Ca2O8W3 (space group Cm, No. 8), neutral vacancy on the O sublattice, oxygen-rich environment by r2SCAN+U -> energy of formation 4.85 eV
BiIn5 (space group R32, No. 155), neutral In-on-Bi antisite defect, supercell of 24 atoms, under indium-rich conditions by PBEsol (remark: doubtful) -> energy of formation 0.16 eV
Hf5S8Se2 (space group P3m1, No. 156), neutral Se-on-S antisite defect (site 8 of 8), vs. pure elements, 45 atoms/cell by rVV10 -> energy of formation 0.63 eV
Pd6Ag2B (space group Fm-3m), neutral Ag vacancy, 36-atom cell, from the pure elements by vdW-DF3-opt2 (remark: doubtful: it includes the strain energy of another functional's geometry) -> energy of formation 1.75 eV
Co3Si2Zr (space group P6/mmm, No. 191), neutral vacancy on the Co sublattice, vs. pure elements, 36 atoms/cell by MACE-MPA-0 (machine-learned potential) -> energy of formation 1.73 eV
Au3Bi4Pr3 (space group I-43d, No. 220), neutral vacancy on the Pr sublattice, praseodymium-rich environment by r2SCAN+rVV10 -> energy of formation 4.72 eV
MoTa3Zn8 (space group P3m1, No. 156), neutral vacancy on the Zn sublattice (site 3 of 4), vs. pure elements, 36 atoms/cell by PBEsol -> energy of formation 1.95 eV
AlAu2Sr2 (space group Fdd2, No. 43), neutral Al-on-Au antisite defect, vs. pure elements, 30 atoms/cell by SOGGA (remark: doubtful: it includes the strain energy of another functional's geometry) -> energy of formation 1.07 eV
MoNi3 (space group Pm-3n, No. 223), neutral vacancy on the Mo sublattice, supercell of 32 atoms, under nickel-rich conditions by r2SCAN+rVV10 (remark: doubtful) -> energy of formation 2.98 eV
Hf6PtTe2 (space group P31m, No. 157), neutral Te-on-Hf antisite defect (11-fold site), vs. pure elements, 27 atoms/cell by SCAN (remark: doubtful: it includes the strain energy of another functional's geometry) -> energy of formation 1.15 eV
GeSc2Se (space group R-3m, No. 166), neutral interstitial B, vs. pure elements, 28 atoms/cell by HSE06 (remark: doubtful: it includes the strain energy of another functional's geometry) -> energy of formation 1.07 eV
MoPd12Sn3 (space group P4/mmm, No. 123), neutral vacancy on the Sn sublattice (site 1 of 2), vs. pure elements, 32 atoms/cell by SevenNet-0 (machine-learned potential) -> energy of formation 2.87 eV
Cd5Mg3S6Se2 (space group Cm, No. 8), neutral vacancy on the S sublattice (site 6 of 6), vs. pure elements, 32 atoms/cell by LDA (remark: doubtful: it includes the strain energy of another functional's geometry) -> energy of formation 3.72 eV
Ag2La3Pt7 (space group C2/m, No. 12), neutral vacancy on the Ag sublattice, vs. pure elements, 36 atoms/cell by optPBE-vdW (remark: doubtful: it includes the strain energy of another functional's geometry) -> energy of formation -0.24 eV
Ni2RhSc4 (space group R-3m, No. 166), neutral Ni self-interstitial, vs. pure elements, 28 atoms/cell by PBEsol -> energy of formation -1.17 eV
Mo3S6Se2V (space group Pm, No. 6), neutral vacancy on the Se sublattice (next to 1 Mo and 2 V), vs. pure elements, 24 atoms/cell by r2SCAN+D3(BJ) -> energy of formation 2.18 eV